Pb3ZrO8 [#21] by r2SCAN meta-GGA => unit cell volume (Z = 2) 374.6 Å³
BeWB [#129] by r2SCAN meta-GGA => unit cell volume 56.58 Å³, number of atoms in the cell 6, volume per atom 9.430 Å³